Computed values

compound  symmetry  case  functional  result
CuAlSSe  I-42d  random alloy  hybrid DFT (HSE06)  gap from the valence-band maximum to the conduction-band edge at zone-boundary k = (0, 0, 1) 3.03 eV
Cu2ZnSiSe3S  Pmn21  random solid solution  hybrid DFT (HSE06)  conduction band edge near k = (0, 0, 0.4) relative to the VBM 2.28 eV